Formula & Space group & Method & Result \\
\hline
MoPtAu & No. 65 & PET-OMat-S (machine-learned potential) & unit-cell volume 194.5 Å³; number of formula units Z 4 \\
BiTiSe2 & P2/c & r2SCAN meta-GGA & volume of the conventional unit cell (Z = 2) 198.6 Å³ \\
Cs$_{2}$CdF$_{4}$ & No. 139 & r2SCAN meta-GGA & volume of the unit cell 295.7 Å³; number of atoms in the cell 14; volume per atom 21.12 Å³ \\
Ta$_{2}$ReOs & No. 225 & r2SCAN meta-GGA & cell volume V 256.5 Å³; number of atoms in the cell 16 \\
CdRhF$_{6}$ & No. 148 & r2SCAN meta-GGA & unit cell volume (hexagonal axes, Z = 3) 328.8 Å³; volume per atom 13.70 Å³ \\
Fe$_{6}$AlSi & No. 187 & DFT (PBEsol) & volume of the conventional unit cell 89.43 Å³; number of formula units Z 1; volume per atom 11.18 Å³ \\
NaAg$_{3}$O$_{2}$ & No. 72 & r2SCAN meta-GGA & cell volume V 380.4 Å³; number of atoms in the cell 24 \\
Ho$_{6}$CoBi$_{2}$ & No. 189 & r2SCAN+rVV10 & unit cell volume 240.3 Å³; number of atoms in the cell 9; volume per atom 26.70 Å³ \\
Al$_{3}$PAsSb & No. 8 & DFT (PBEsol) & volume of the unit cell (12 atoms) 287.5 Å³ \\
Al$_{2}$S$_{2}$Se & No. 109 & DFT (PBEsol) & volume of the conventional unit cell (Z = 4) 478.8 Å³ \\
Na$_{3}$Dy$_{2}$BiTe$_{6}$ & No. 12 & r2SCAN+rVV10 & volume of the conventional unit cell 754.6 Å³; number of formula units Z 2 \\
HfFeCo$_{2}$ & No. 166 & r2SCAN meta-GGA & conventional cell volume (hexagonal axes, Z = 9) 482.0 Å³ \\
AlGe$_{2}$As & No. 25 & r2SCAN meta-GGA & conventional cell volume 459.0 Å³; number of atoms in the cell 20 \\
MgYCu$_{4}$ & No. 216 & DFT-LDA & unit-cell volume (24 atoms) 347.4 Å³ \\
CoCO3 & R-3c & PBEsol, at 300 K with vibrations, on the crystal relaxed again in that & unit cell volume (hexagonal axes, Z = 6) 274.8 Å³; volume per atom 9.160 Å³ \\
SrCaIr3O8 & R3m & SevenNet-0 (machine-learned potential) & volume of the unit cell (hexagonal axes, Z = 3) 541.8 Å³ \\